| Compound | Symmetry | Method | ρ [g/cm³] | Decomposition energy (negative if stable) [meV/atom] |
|---|---|---|---|---|
| Mo₇La₇O₃₀ | #148 | r2SCAN+U | 6.09 | 1 |